Calculated properties

r2SCAN shifted to the HSE06 gap predicts that Bi2Cu2O2TeSe in P4mm, tetragonal has a computed E_onset − E_g of 0.40 eV, a direct absorption onset at α = 10 μm⁻¹ of 1.84 eV, a direct-transition absorption coefficient α(589 nm) of 28 per μm and a η_max of an ideal 0.5 μm thick solar cell (direct transitions only) of 12.1 %. r2SCAN predicts that Sc3InO in Cmcm, orthorhombic has an average interband ε₂ between 800 and 2500 nm of 19. r2SCAN + SOC gives rutile stannic oxide in P42/mnm, tetragonal a thermopower S (undoped, T = 900 K) of -814 μV/K. r2SCAN gives LaCuSb in P-6m2, hexagonal a nearest-neighbour Cu–Sb distance of 2.55 angstrom and a nearest-neighbour La–Cu distance of 3.38 angstrom. r2SCAN gives dichromium triselenide in R-3c, rhombohedral an E_above_hull of 17 meV per atom, a cohesive energy (E_coh) of 3.73 eV per atom and a calculated density of 5.65 g cm⁻³. Experimentally, Cr2Se3 (M (monoclinic, I2/m), C2/m) has a density of 5.84 g/cm³ (X-ray density). Experimentally, Cr2Se3 (phase not stated) has a cohesive energy of 3.47 eV per atom (heats of formation). r2SCAN shifted to the HSE06 gap predicts that Ta2Ru3Si2 in R3m, rhombohedral has an index of refraction at 589 nm for light polarized perpendicular to the c-axis of 5.93 and a c-axis refractive index at 589 nm of 5.68. r2SCAN gives CuZnAs2O7 in P21/c an elastic constant C46 of -15.4 GPa. r2SCAN gives Mg2CuIn8 in P4/mmm, tetragonal an elastic constant C11 of 72.5 GPa, an elastic constant C12 of 35.2 GPa, an elastic constant C13 of 40.8 GPa, an elastic constant C33 of 62.0 GPa, an elastic constant C44 of 3.0 GPa and an elastic constant C66 of 15.2 GPa.